First-principles data

Within rVV10, Ti2SnS5Te [P1] is found to have a unit cell volume of 207.8 Å³, a number of formula units Z of 1 and a volume per atom of 23.09 Å³. Within r2SCAN, Ba2Ir5B4 [Fmmm] is found to have a unit cell volume of 668.4 Å³ and a number of atoms in the cell of 44. Within PET-OMAD-S (machine-learned potential), SbGaAl2N4 [P-42m] is found to have a unit cell volume of 100.8 Å³ and a number of formula units Z of 1. Within PBEsol, LaInMgTeSe2 [Pm] is found to have a unit cell volume (Z = 2) of 381.1 Å³. SrCaHgGe [I-4m2] was studied in MS-B86bl, where its unit cell volume (Z = 2) equals 225.0 Å³ and its volume per atom equals 28.13 Å³. Within r2SCAN, Be2Si2P3Sb [C2] is found to have a unit cell volume of 294.6 Å³, a number of atoms in the cell of 16 and a volume per atom of 18.41 Å³. Within HSE06+D3(BJ), HfZrS3Te [Cm] is found to have a unit cell volume of 282.1 Å³ and a number of formula units Z of 2. Within r2SCAN, Mn3Al6C2 [I4/mmm] is found to have a unit cell volume of 275.7 Å³ and a number of atoms in the cell of 22. Within TM, Au4SnSiS6 [Cm] (remark: doubtful: it relaxed to a cell whose proportions differ from the given one's by over 8%) is found to have a unit cell volume of 548.8 Å³ and a number of atoms in the cell of 24. Cd5ZnS6 [P3m1] was studied in Stillinger-Weber (force field), where its unit cell volume (12 atoms) equals 286.6 Å³. H4PbNCl3 [R3] was studied in r2SCAN+rVV10, where its unit cell volume (hexagonal axes, Z = 3) equals 516.7 Å³. Within r2SCAN+rVV10, NaAlTe2 [Pna2_1] is found to have a unit cell volume of 504.6 Å³ and a number of formula units Z of 4. CdAs [Pbca] was studied in r2SCAN, where its unit cell volume (16 atoms) equals 383.2 Å³. Within r2SCAN, Pb2SnGeS4 [R3m] is found to have a unit cell volume (hexagonal axes) of 594.5 Å³ and a number of atoms in the cell of 24. VMoF6 [R-3] was studied in PBEsol, where its unit cell volume (hexagonal axes) equals 317.5 Å³ and its number of formula units Z equals 3. Within r2SCAN, ZnSnV2O8 [C2/m] is found to have a unit cell volume (24 atoms) of 302.6 Å³. HgBe4Te5 [I-4m2] was studied in SevenNet-l3i5 (machine-learned potential), where its unit cell volume (Z = 2) equals 505.5 Å³. CaBe2O3 [P-62m] was studied in HSE06, where its unit cell volume equals 65.76 Å³, its number of formula units Z equals 1 and its volume per atom equals 10.96 Å³. Within PBEsol, Nb2Mn3Ge [R-3m] is found to have a unit cell volume (hexagonal axes, Z = 3) of 240.2 Å³. HfFe2 [Fd-3m] was studied in PET-OMat-S (machine-learned potential), where its unit cell volume (24 atoms) equals 335.1 Å³. YFe2Al10 [Cmcm] was studied in r2SCAN, where its unit cell volume equals 798.7 Å³, its number of formula units Z equals 4 and its volume per atom equals 15.36 Å³. Within r2SCAN+D4, LaIO4 [Pc] is found to have a unit cell volume of 555.8 Å³, a number of atoms in the cell of 36 and a volume per atom of 15.44 Å³. FeCoPb [P63/mmc] was studied in PBEsol, where its unit cell volume equals 88.43 Å³ and its number of atoms in the cell equals 6. CaCdAsH [P6_3mc] was studied in B1WC, where its unit cell volume equals 157.2 Å³ and its number of formula units Z equals 2. Within r2SCAN, L12 ScAl3 [Pm-3m] is found to have a unit cell volume of 68.18 Å³ and a number of formula units Z of 1. TaW2Ti4Cr2 [C2/m] was studied in PBEsol, where its unit cell volume equals 270.8 Å³, its number of formula units Z equals 2 and its volume per atom equals 15.04 Å³. ordered ZnSe0.5S0.5 [P3m1] was studied in PBEsol, where its unit cell volume equals 166.1 Å³, its number of atoms in the cell equals 8 and its volume per atom equals 20.76 Å³. Within HSE06+D3, Bi15Po2O16Cl15 [P4mm] is found to have a unit cell volume (Z = 1) of 884.2 Å³. Within PBEsol, PdNiB2 [Pmn2_1] is found to have a unit cell volume of 72.44 Å³ and a number of formula units Z of 2. HfSn3S8 [P-4m2] was studied in SevenNet-0 (machine-learned potential), where its unit cell volume (12 atoms) equals 279.2 Å³. Within PBE, Fe3PtPdNi [Pmm2] is found to have a unit cell volume of 78.69 Å³ and a number of formula units Z of 1. NaLiHfMoO6 [R3] was studied in PET-MAD-S 1.6+D3(BJ) (machine-learned potential), where its unit cell volume (hexagonal axes) equals 341.7 Å³, its number of atoms in the cell equals 30 and its volume per atom equals 11.39 Å³.